First-principles data

hexagonal Nd3Co11B4 [P6/mmm] | DFT (r2SCAN) | total mag. moment w/o 4f contribution: 9.93 μB per formula unit | magnetic polarization J with 4f moments omitted: 0.53 T
hexagonal DyHg2 [P6/mmm] | DFT (r2SCAN) | total mag. moment w/o 4f contribution: 0.21 μB per formula unit | magnetic polarization J with 4f moments omitted: 0.034 T | degree of spin polarisation at the Fermi energy in per cent (4f moments omitted): 22